| compound | symmetry | functional | result |
|---|---|---|---|
| B₂Ca₂Pd₆PtSr | R3̄m, rhombohedral | r2SCAN | unscreened plasma energy of free electrons 2.84 eV; least unscreened plasma energy over polarisations 2.39 eV; lowest plasmon 10.00 eV; plasmonic quality −ε1/ε2 at 633 nm 0.23; sunlight absorbed by an opaque piece 41 %; daylight through a 10 nm film 27 % |
| SrCaLa2Te4 | P2/m | r2SCAN+rVV10 | unscreened plasma energy of free electrons 3.52 eV; least unscreened plasma energy over polarisations 3.04 eV; lowest plasmon 1.32 eV; width of clear window above plasmon 0.00 eV; sunlight absorbed by an opaque piece 68 %; daylight through a 10 nm film 82 % |
| PtAgZn2 | P4/mmm | r2SCAN | unscreened plasma energy of free electrons 7.34 eV; least unscreened plasma energy over polarisations 6.65 eV; plasmonic quality −ε1/ε2 at 633 nm 0.97; sunlight absorbed by an opaque piece 31 %; daylight through a 10 nm film 41 %; width of hyperbolic range 0.00 eV |
| CaS₁₆Ti₈ | P3̄m1, trigonal | r2SCAN+rVV10 | unscreened plasma energy of free electrons 2.08 eV; least unscreened plasma energy over polarisations 0.16 eV; lowest plasmon 0.66 eV; width of clear window above plasmon 0.11 eV; sunlight absorbed by an opaque piece 66 %; daylight through a 10 nm film 42 % |